crystal; space group; functional; remark; result
orthorhombic MoZrV2Si4; No. 25; PET-OMat-S (machine-learned potential); -; "unit cell volume 120.1 Å³; number of atoms in the cell 8"
orthorhombic Co3Ga; No. 71; GGA-PBEsol; -; volume of the conventional unit cell (Z = 2) 89.98 Å³
hexagonal Zr3CuAl3Si2; No. 189; GGA-PBEsol; -; unit cell volume (9 atoms) 146.7 Å³
In5AlP4Bi2; P3m1; PET-OMat-S (machine-learned potential); -; "cell volume 350.1 Å³; number of formula units Z 1"
tetragonal Ti3RePd2; No. 123; r²SCAN+rVV10; -; "unit cell volume 91.70 Å³; number of formula units Z 1"
hexagonal vanadium(III) nitride; No. 186; optB88-vdW; -; volume of the conventional unit cell (Z = 2) 42.84 Å³
VNbCS; R3m; MACE-MPA-0 (machine-learned potential); -; "volume of the unit cell (hexagonal axes) 154.2 Å³; number of formula units Z 3"
rhombohedral Y4N3; No. 166; r²SCAN+rVV10; -; "unit cell volume (hexagonal axes) 361.4 Å³; number of atoms in the cell 21; volume per atom 17.21 Å³"
tetragonal Li2V4O9; No. 85; r²SCAN+U+rVV10; -; conventional cell volume (Z = 2) 458.4 Å³
rhombohedral Cs3AuC4N4; No. 161; GGA-PBEsol; -; cell volume (hexagonal axes, Z = 6) 1784 Å³
KAgSe; P4/nmm; r²SCAN; -; "unit cell volume 156.3 Å³; number of atoms in the cell 6"
BiCoF8; Cmmm; r²SCAN+U; -; unit cell volume (Z = 2) 270.2 Å³
rhombohedral BiY2FeO6; No. 146; GGA-PBEsol; not the ground state; unit cell volume (hexagonal axes, 30 atoms) 411.2 Å³
tetragonal K3Zn2F7; No. 139; r²SCAN; -; "unit cell volume 345.8 Å³; number of atoms in the cell 24"
rhombohedral SrAgIn2; No. 160; MS0; -; "unit-cell volume (hexagonal axes) 340.8 Å³; number of atoms in the cell 12"
tetragonal Ga2AlSbAs2; No. 119; GGA-PBEsol; -; "cell volume V 295.9 Å³; number of atoms in the cell 12; volume per atom 24.66 Å³"